Computed values

crystal & space group & method & remark & result \\
\hline
Co$_{3}$Ir & P6$_{3}$/mmc & DFT (PBE) & - & volume of the conventional unit cell 94.20 Å³; number of atoms in the cell 8 \\
Ti$_{2}$SiGeO$_{8}$ & Imm2 & SevenNet-0+D3(BJ) (machine-learned potential) & - & unit cell volume 230.3 Å³; number of formula units Z 2 \\
Bi$_{2}$TeO$_{6}$ & Ccce & r2SCAN meta-GGA & - & unit-cell volume (Z = 4) 519.2 Å³; volume per atom 14.42 Å³ \\
YNiC$_{2}$ & Amm2 & r2SCAN meta-GGA & - & cell volume V (Z = 2) 96.88 Å³; volume per atom 12.11 Å³ \\
CaZn$_{2}$PBr$_{3}$ & Pm & DFT (PBEsol) & - & cell volume 185.3 Å³; number of atoms in the cell 7; volume per atom 26.48 Å³ \\
K$_{2}$C$_{4}$N$_{4}$IBr & C2/m & SCAN+rVV10 & - & unit cell volume 545.8 Å³; number of formula units Z 2 \\
Mg$_{3}$Pd$_{6}$Ag$_{2}$Au & C2/m & PET-OMAD-S (machine-learned potential) & - & conventional cell volume 370.9 Å³; number of formula units Z 2 \\
Ba$_{2}$V$_{2}$Se$_{2}$OF$_{2}$ & I4/mmm & GAM & not the ground state & unit cell volume 365.6 Å³; number of formula units Z 2 \\
CsK2Au3Sb2 & R-3m & r2SCAN+D3(BJ) & - & conventional cell volume (hexagonal axes) 748.1 Å³; number of atoms in the cell 24 \\
Mg$_{2}$P$_{3}$O$_{6}$F$_{7}$ & R32 & DFT (PBE) & - & cell volume (hexagonal axes, Z = 3) 1318 Å³ \\
SnSTe & P$\bar{3}$m1 & rVV10 & - & cell volume V 168.7 Å³; number of formula units Z 2 \\
AlB$_{4}$N$_{3}$As$_{2}$ & Cm & rev-vdW-DF2 & - & unit cell volume 264.6 Å³; number of formula units Z 2 \\
Ta$_{4}$OSe$_{7}$ & P3m1 & PBE+D3(BJ) & - & cell volume (Z = 1) 238.9 Å³ \\
NiSnF6 & C2/m & r2SCAN+U & - & conventional cell volume 224.0 Å³; number of atoms in the cell 16 \\
TaC & P6$_{3}$/mmc & r2SCAN meta-GGA & - & conventional cell volume 46.84 Å³; number of formula units Z 2; volume per atom 11.71 Å³ \\
Zr$_{3}$RhCu$_{2}$ & P4/mmm & r2SCAN meta-GGA & - & unit cell volume 104.5 Å³; number of formula units Z 1 \\
CoPd$_{3}$ & Pmmn & DFT (PBEsol) & - & conventional cell volume (8 atoms) 110.3 Å³ \\
ScHf$_{4}$Ti$_{2}$C & P$\bar{3}$m1 & r2SCAN meta-GGA & - & cell volume (8 atoms) 152.6 Å³ \\
CaSiF6 & R-3 & DFT (PBE) & - & conventional cell volume (hexagonal axes, 24 atoms) 370.1 Å³ \\
Al$_{4}$PAsSb$_{2}$ & P3m1 & PET-MAD-S 1.6 (machine-learned potential) & - & conventional cell volume 203.9 Å³; number of formula units Z 1 \\
TaGe & Fm$\bar{3}$m & DFT (PBEsol) & - & unit cell volume (8 atoms) 141.1 Å³ \\
SrSnF$_{6}$ & R$\bar{3}$ & r2SCAN meta-GGA & - & cell volume (hexagonal axes, 24 atoms) 316.3 Å³ \\
InGa$_{4}$P$_{2}$As$_{3}$ & Imm2 & r2SCAN meta-GGA & - & unit cell volume (20 atoms) 455.5 Å³ \\
MnCr2VTe6 & R-3 & r2SCAN meta-GGA & - & volume of the conventional unit cell (hexagonal axes) 782.4 Å³; number of atoms in the cell 30; volume per atom 26.08 Å³ \\
CdTiO$_{3}$ & P6$_{3}$/mmc & HSEsol & - & conventional cell volume (10 atoms) 119.5 Å³ \\
Au2Zn & C2/m & PET-MAD-S 1.6 (machine-learned potential) & - & cell volume V (Z = 2) 98.48 Å³; volume per atom 16.41 Å³ \\
K$_{2}$SrOsO$_{6}$ & I4/m & r2SCAN meta-GGA & - & volume of the unit cell (20 atoms) 310.4 Å³ \\
TlHg$_{3}$O$_{2}$F$_{3}$ & Cm & r2SCAN+rVV10 & - & conventional cell volume (Z = 2) 295.7 Å³ \\
TiMoAl$_{6}$ & Cmmm & PET-MAD-S 1.6 (machine-learned potential) & - & conventional cell volume 242.4 Å³; number of atoms in the cell 16 \\
K$_{2}$PdF$_{6}$ & P$\bar{3}$m1 & r2SCAN+rVV10 & - & conventional cell volume 126.0 Å³; number of formula units Z 1 \\
HfSiGe2 & Pm & PET-OMat-S (machine-learned potential) & doubtful & volume of the conventional unit cell (4 atoms) 83.99 Å³ \\
Ge & Cmcm & DFT (PBEsol) & - & unit cell volume 182.5 Å³; number of atoms in the cell 8; volume per atom 22.81 Å³ \\